Calculated properties

Compound & Space group & System & measured & Theory & Remark & Result \\
\hline
Y3ZrAl8 & P3m1 & - & - & r2SCAN & - & unscreened intraband plasma energy 3.08 eV; smallest principal Drude plasma energy ħω_p 2.70 eV; first (lowest) plasmon energy 14.81 eV; fraction of incident sunlight absorbed by an opaque specimen 42 %; luminous transmittance of a 10 nm thick film 18 %; spectral width of the indefinite-permittivity range 0.00 eV \\
PZT 50/50 & R3m & zirconium-on-titanium antisite defect, growth conditions most conducive to defect formation & - & r²SCAN with HSE06 band edges & - & formation energy at the VBM for charge state +2 0.51 eV; formation energy at the VBM for charge state +1 -0.17 eV; formation energy at the VBM for charge state 0 0.05 eV \\
F8 Zn2 Zr1 & C2/m & - & - & r2SCAN & - & distance between the nearest zinc and fluorine atoms 1.95 angstrom; distance between the nearest zirconium and fluorine atoms 2.02 angstrom \\
murdochite-type Ni6MnO8 & - & - & - & HSE06, on the structure from r²SCAN+U, of the electrons alone, at long wavelengths & - & linear birefringence 0.000; real part of the refractive index 2.237 \\
CsRbS & P4/nmm & - & - & r²SCAN+rVV10 & - & volume 41 Å^3/atom \\
O2 Sc1 Te1 Y1 & P21/m & - & - & r²SCAN+SOC & - & electrical conductivity per relaxation time σ/τ of the undoped material at 900 K 0.00068 ×10¹⁸ per Ω m s \\
Fe3Rh3Pt2 & Pmmm & - & - & r2SCAN & - & total DOS at the Fermi energy calculated with SOC 0.71 per eV per atom; cohesive energy including spin-orbit coupling 5.19 eV/atom \\
Fe (110) on ZrSiO4 (100) & - & - & - & r²SCAN+rVV10 & this method failed a lab check: a work of adhesion's change between two substrates & separation work 1.28 J/m²; Wad (capped at 2γ_metal) 1.28 J/m²; contact angle θ 123 ° \\
YSn3S6 & P21/m & - & - & r2SCAN & - & elastic constant C46 1.8 GPa \\
orthorhombic zirconium tungstate phosphate & - & fluorine atom occupying an oxygen lattice site, Wyckoff 8d, x = 0.03, y = 0.17, z = 0.42 & - & r²SCAN with HSE06 band edges & further charges may be stable & (+1/0) level relative to the valence band maximum 3.88 eV; (+1/0) level's depth below the conduction band minimum 1.39 eV \\
ScPdSn & P-62c & - & - & r2SCAN & - & volume 19 Å^3/atom \\
C6H26As2Mn3N8S6 & P-1 & - & - & r²SCAN+rVV10 and HSE06 & - & highest polar longitudinal optical phonon frequency 3458 1/cm \\
M-dysprosium niobate & - & T = 600 K & - & r2SCAN & - & κL 2.7 W/(m K); lattice thermal conductivity without isotope scattering 2.7 W/(m K); phonon thermal conductivity for a grain size of 100 nm 2.4 W/(m K); thermal diffusivity of the lattice 0.88 mm²/s; constant-volume volumetric heat capacity ρc_v 3.12 MJ/(m³ K); heat-capacity-weighted anharmonic linewidth (% of frequency) 5.1 \\
ZnBeTe2 & P-4m2 & - & - & r²SCAN+rVV10 & - & F_vib including zero-point energy at 50 K 36 meV/atom; F_vib including zero-point energy at 100 K 32 meV/atom; F_vib including zero-point energy at 200 K 12 meV/atom; F_vib including zero-point energy at 298 K -18 meV/atom; F_vib including zero-point energy at 600 K -151 meV/atom; F_vib including zero-point energy at 1000 K -385 meV/atom \\
Cd2GeS4 & I-42m & (101) surface & - & r2SCAN & - & γ_surf 0.3 J/m² \\
double perovskite Sm2CoMnO6 & - & - & - & r²SCAN+U & - & electron DOS effective mass 2.4 m₀; effective density of states for electrons at T = 300 K 9.5e+19 cm^-3; spacing of the two lowest conduction bands in the spin channel of the CBM 0.00 eV; energy offset to the CBM of the other spin channel 0.91 eV; hole effective mass 2.6 m₀; effective hole mass for density of states calculations 3.0 m₀ \\
hexagonal boron nitride & - & potassium hopping between interstitial positions, 1+ charge state & - & CCSD(T) embedded in RPA+ & this method missed its lab check & E_mig (within the (0 0 1) plane) 0.17 eV \\
Bi3 La2 O2 Sr4 & I4/mmm & - & - & r²SCAN+rVV10 & - & Vzz(Sr) 4.71 ×10²¹ V/m²; EFG asymmetry parameter η at the Sr site 0.96; absolute value of eQV_zz/h at the strontium nucleus 34.8 MHz; highest zero-field quadrupole resonance frequency of the Sr nuclei 5.33 MHz; Vzz(La) -17.2 ×10²¹ V/m²; EFG asymmetry parameter η at the La site 0.00 \\
Mg1 Ni1 O3 & R-3 & - & - & r2SCAN & - & volume 9 Å^3/atom \\
trigonal SnSe2 (0001)/tetragonal LuPO4 (100) stack & - & - & - & r²SCAN+rVV10 & - & ideal work of separation (W_sep) 0.298 J/m²; shortest nearest-neighbour distance across the interface 3.02 angstrom; potential step due to the interface dipole 0.0558 eV \\
Hf1 Sc2 & C2/m & - & - & r2SCAN & - & Sc spin moment magnitude (with SOC) 0.19 μ_B; total spin moment (SOC included) 0.61 μB per formula unit \\
Ba2 Ca1 Cu1 F14 Mn2 & C2/c & - & - & r²SCAN+U & - & root mean square displacement (RMSD) of F along the crystallographic a axis at 298 K 0.119 angstrom; rms displacement of F along the b axis at 298 K 0.117 angstrom; rms displacement of F along c at 298 K 0.122 angstrom \\
La2YGaC & P4/mmm & - & - & r2SCAN & - & average Bader volume per La atom 25.1 Å³; average Bader volume per Y atom 19.3 Å³; average Bader volume per Ga atom 44.0 Å³; average Bader volume per C atom 18.5 Å³ \\
Co2 W1 & C2/m & under 3 GPa pressure & - & rMS-RPBEl & - & D(E) averaged from about 0.2 eV below to about 0.2 eV above EF 1.017 states/eV per atom \\
Ba2LaAlS5 & Cmc21 & at 600 K & - & r²SCAN+rVV10 & - & median group speed of heat-carrying modes in the direction of best heat conduction 1.7 km/s; median relaxation time of heat-carrying phonons along the highest-κ direction 3.8 ps \\
Fe8 Ir1 Zr3 & R3m & - & - & r2SCAN & - & Ir spin moment magnitude (with SOC) 0.81 μ_B; total spin moment (SOC included) 17.91 μB per formula unit \\
Ba1 Pd1 Sb1 & P-6m2 & - & - & r²SCAN+rVV10 & - & modulus of elasticity in shear 21.9 GPa; modulus of elasticity in tension 58.3 GPa; Poisson's ratio ν 0.33; mass per unit volume 6.82 g/cm^3; bulk modulus 55.6 GPa; Ranganathan–Ostoja-Starzewski anisotropy index 0.48 \\
As2 Ba5 O2 & Ima2 & - & - & r²SCAN+rVV10 & - & mass per unit volume 5.04 g/cm^3; decomposition energy (negative if stable) 21 meV/atom; cohesive energy 4.55 eV/atom \\
N2 S2 Y2 Zr1 & P2/m & - & - & r²SCAN+rVV10 & - & mass per unit volume 4.73 g/cm^3; decomposition energy (negative if stable) 29 meV/atom; cohesive energy 6.51 eV/atom \\
γ-silver(I) iodide & - & - & formation enthalpy = -14.91 kcal/mol (zinc blende (γ)) & HSEsol & - & heat of formation -0.4 eV/atom \\
C10H16N4O8P2 & P-1 & - & - & r²SCAN+rVV10 & - & distance between the nearest hydrogen and oxygen atoms 1.00 angstrom; distance between the nearest hydrogen and nitrogen atoms 1.01 angstrom; distance between the nearest carbon and hydrogen atoms 1.08 angstrom; distance between the nearest carbon and nitrogen atoms 1.33 angstrom; distance between the nearest phosphorus and oxygen atoms 1.51 angstrom \\
Co6 Ir1 Ni5 & Cmmm & +1.5% uniaxial strain parallel to [001] & - & HSE06 & - & D(E) averaged from about 0.4 eV below to about 0.4 eV above EF 0.411 states/eV per atom; spin polarization near the Fermi level -44.55 %; largest local magnetic moment (spin contribution) 2.171 μ_B \\